Calculated properties

According to r²SCAN, C15b-type Cu₄InYb has a unit cell volume (24 atoms) of 366.2 Å³.
At the r²SCAN level, GeScZr (P4/nmm) shows a unit cell volume of 125.1 Å³, a number of atoms in the cell of 6 and a volume per atom of 20.85 Å³.
According to HSE03+SOC, ordered Ba₀.₅Sr₀.₅ (P-3m1) has a unit cell volume (4 atoms) of 248.8 Å³ and a volume per atom of 62.21 Å³.
According to r²SCAN, AlAu₂N₂Ti₄ (P6₃/mmc) has a unit cell volume of 247.3 Å³ and a number of formula units Z of 2.
At the PET-OMat-S (machine-learned potential) level, Se₅SnZn₄ (I4/mmm) shows a unit cell volume of 423.1 Å³ and a number of formula units Z of 2.
According to rVV10, ordered CdS₀.₅Se₀.₅ (Amm2) has a unit cell volume of 194.0 Å³ and a number of atoms in the cell of 8.
At the r²SCAN+rVV10 level, Mn₂S₅Sc₂ (C222₁) shows a unit cell volume (144 atoms) of 2835 Å³.
At the r²SCAN+SOC level, Au₃InSc₄ (R-3m) shows a unit cell volume (hexagonal axes) of 479.2 Å³, a number of atoms in the cell of 24 and a volume per atom of 19.97 Å³.